Computed values

Q: What does r2SCAN give for orthorhombic Ge₂Li₃Na(100) (space group Pnma, orthorhombic) (outermost layer Na, subsurface Li)?
A: The work function is 1.72 eV.

Task: estimate the r2SCAN+D3(BJ)-ATM result for C substituting for N (site 1 of 3) in VW5N6 (space group P-6m2) (1 in 24).
Answer: substitution energy -0.47 eV

Q: What does a dielectric-dependent hybrid with spin–orbit coupling give for the β-(AlₓGa₁₋ₓ)₂O₃ (x = 0.375)/β-(AlₓIn₁₋ₓ)₂O₃ (x = 0.75) interface, strained to β-AlIn₀.₂₅Ga₀.₇₅O₃ (001) (remark: this method failed a lab check: barrier for holes)?
A: The hole barrier from the first layer into the second is 0.155 eV.

Q: What does HSE06 give for orthorhombic Br₃I₃K₂S (space group Fmm2, orthorhombic) ((001) biaxial strain, ε = +0.8%)?
A: The volume is 36.2 Å³ per atom.

Q: What does r2SCAN give for hexagonal Al₃NiSc₂ (space group P6₃/mmc, hexagonal)?
A: The mean interband ε2 from 800 to 2500 nm is 37.

Task: estimate the r2SCAN result for the (100) surface of Ta5Ni4P4 (space group I4/m) (ending in half a plane of Ta over P).
Answer: work function 4.42 eV

Task: estimate the r2SCAN result for Sc2InAlN4 (space group Cmmm) (-2% biaxial strain in the (100) plane).
Answer: volume 10.7 Å³ per atom

Q: What does r2SCAN give for triclinic BiF₆Ni (space group P1̄, triclinic)?
A: The largest atomic moment is 1.17 μB and the size of the spin polarisation at Fermi level is 0.00 %.